We ran DFT (r2SCAN) on orthorhombic Cu3YO3 (Pccn) and found that its volumetric mass density is 5.74 g/cm^3, its E_compound − E_competing phases is 43 meV atom⁻¹ and its cohesive energy (E_coh) is 5.14 eV atom⁻¹.